Calculated properties

Calculations on zinc-blende tungsten carbide with RPA@r2SCAN yield a structural energy difference relative to the P4/nmm form of 351.0 meV per atom.